First-principles data

We ran r2SCAN+rVV10 on Co2Sn3 [P63/mmc] and found that its unit cell volume (10 atoms) is 181.0 Å³.
When orthorhombic Cd2PbS3 [Cmmm, No. 65] is calculated with PET-MAD-S 1.6 (machine-learned potential), the unit cell volume is 303.9 Å³ and the number of formula units Z is 2.